Computed values

PuPb₂TlCl₈ [P2/m, monoclinic] | r2SCAN+U | μ0M 0.15 T
AlCuMn₂ [P4mm, tetragonal] | DFT (r2SCAN) | μ0M 0.11 T | spin polarization at EF -14 %
Ti₁₈Mn₃BaO₃₈ [P-1, triclinic] | r2SCAN+U | μ0M 0.19 T
Al₄Ir₅Fe [P4/mmm, tetragonal] | DFT (r2SCAN) | μ0M 0.37 T | spin polarization at EF -27 %
EuAtCl [Pnma, orthorhombic] | r2SCAN+rVV10 | μ0M 0.87 T
In₂Sc₆N [Fm-3m, cubic] | DFT (r2SCAN) | μ0M 0.14 T | spin polarization at EF 34 %
PtBa₃As [P2₁/c, monoclinic] | r2SCAN+rVV10 | μ0M 0.043 T | spin polarization at EF 52 %
Ag₂LaF₈ [I422, tetragonal] | DFT (r2SCAN) | μ0M 0.066 T